Compound & Space group & System & Method & Result \\
\hline
Fe3Ge & Pm-3m & double counting: fixed, kelvin: 600 & PBEsol+DMFT at 600 K with a fixed double counting & relative DMFT spectral weight of the magnetic ions at the poorer gap edge (taken as 0 for no gap or a gap set by a wide band) 0.0 % \\
Mg4Mn5As6O24 & Pc & element: Mg & r²SCAN+U & energy above the convex hull with all magnesium removed 125 meV atom⁻¹ \\
HfTa3C4 & P4/mmm & - & DFT-PBE & density of states within about 0.2 eV of the Fermi energy 0.307 states/eV per atom \\
lithium tungsten oxide & P2/c & - & DFT (r2SCAN) & D_calc 5.95 g/cm^3; cohesive energy (E_coh) 5.61 eV/atom \\